Crystal & Space group & Theory & Vibrational Helmholtz free energy at 50 K [meV per atom] & Vibrational Helmholtz free energy at 100 K [meV per atom] & Vibrational Helmholtz free energy at 200 K [meV per atom] & Vibrational Helmholtz free energy at 298 K [meV per atom] & Vibrational Helmholtz free energy at 600 K [meV per atom] & Vibrational Helmholtz free energy at 1000 K [meV per atom] \\
\hline
rhombohedral IrF$_{3}$ & R-3c & DFT (r2SCAN) & 60 & 58 & 47 & 29 & -66 & -247 \\
orthorhombic Sr$_{2}$FeO$_{3}$ & Immm & r²SCAN+U & 47 & 45 & 33 & 12 & -94 & -292 \\
monoclinic Cu$_{2}$CdGeTe$_{3}$Se & Cm & r²SCAN+rVV10 & 22 & 16 & -10 & -48 & -207 & -477 \\
Al4GeO8 & C2/m & DFT (r2SCAN) & 91 & 90 & 86 & 77 & 18 & -114 \\
trigonal LaGeBO$_{5}$ & P3$_{1}$ & DFT (r2SCAN) & 86 & 85 & 76 & 62 & -15 & -169 \\
TlFeBr3 & Pnma & r²SCAN+U+rVV10 & 17 & 8 & -24 & -67 & -245 & -541 \\
BiMnVO5 & P-1 & r²SCAN+U & 64 & 61 & 50 & 31 & -65 & -247 \\
SrBi2Nb2O9 & Cmc21 & DFT (r2SCAN) & 58 & 56 & 44 & 23 & -77 & -265 \\
Ti5P3 & P63/mcm & DFT (r2SCAN) & 48 & 47 & 37 & 18 & -82 & -271 \\
monoclinic LiAlCl$_{4}$ & P2$_{1}$/c & DFT (r2SCAN) & 38 & 33 & 13 & -17 & -151 & -386 \\
triclinic Cu$_{2}$AuF$_{8}$ & P-1 & r²SCAN+rVV10 & 51 & 48 & 35 & 13 & -93 & -291 \\
β-TaON & - & DFT (r2SCAN) & 78 & 77 & 69 & 56 & -20 & -174 \\
rhombohedral KNiP$_{3}$O$_{9}$ & R3 & r²SCAN+U & 94 & 92 & 84 & 70 & -5 & -155 \\
cubic Lu$_{2}$MnS$_{4}$ & Fd-3m & DFT (r2SCAN) & 35 & 31 & 13 & -15 & -143 & -372 \\
tetragonal Pt$_{2}$SeS & P-4m2 & DFT (r2SCAN) & 38 & 34 & 16 & -11 & -138 & -364 \\
YNb3S6 & P63/mcm & DFT (r2SCAN) & 48 & 46 & 35 & 15 & -86 & -278 \\